Computed values

Within DFT-r2SCAN, tetragonal Al2Fe2PtRhTi2 in P-4m2 is found to have a density of states at the Fermi energy including spin-orbit interaction of 0.35 per eV per atom and a cohesive energy Ec including the spin-orbit interaction of 5.24 eV atom⁻¹. Within DFT-r2SCAN, tetragonal CuPd9Ta2 in P4/mmm is found to have a density of states at the Fermi energy including spin-orbit interaction of 0.25 per eV per atom. tetragonal RuSnY2 in P4/mmm was studied in DFT-r2SCAN, where its density of states at the Fermi energy including spin-orbit interaction equals 0.37 per eV per atom. orthorhombic Ir4Pt in Immm was studied in DFT-r2SCAN, where its density of states at the Fermi energy including spin-orbit interaction equals 0.97 per eV per atom and its cohesive energy Ec including the spin-orbit interaction equals 6.10 eV atom⁻¹.